r2SCAN+rVV10 with HSE06 band edges run on P4mm PbTiO3(100) on F-43m GaAs(110) finished: valence band step from GaAs to PbTiO3 = -1.40 eV, conduction band step from GaAs to PbTiO3 = 0.155 eV
LDA run on MgPbPd4SnY (space group C2/m, no. 12) finished: mean density of states in a window of roughly ±0.4 eV centred on EF = 0.424 states/eV per atom
r2SCAN run on KO4Rb2Tc (space group I-4, no. 82), at 7.5 GPa finished: wavenumber of the lowest-lying optical phonon at the Brillouin zone centre (negative if imaginary) = 84.02 1/cm, average high-frequency dielectric constant = 3.371, n∞ (orientational average) = 1.836
r2SCAN+rVV10 run on MgPb4S2SeTe2 (space group C2/m, no. 12) finished: volume = 28.1 A^3/atom
r2SCAN+rVV10 run on Ta3Te4Se2 (space group P3m1) finished: maximum integrated spin magnetization within an atomic sphere = 0.44 μB
r2SCAN run on Ca3O12PbTi4 (space group Pm, no. 6) finished: CBM effective mass = 1.00 m_e
r2SCAN+rVV10 run on RbSe6Zr2 (space group Immm, no. 71) finished: ε2 at 3 eV excluding the intraband (Drude) term = 3.9, ε2 at 5 eV excluding the intraband (Drude) term = 8.7
optPBE-vdW run on Ni3Pt5Si4 (space group I-42m), I-42m order with 75% unlike pairs finished: mean density of states in a window of roughly ±0.4 eV centred on EF = 0.412 states/eV per atom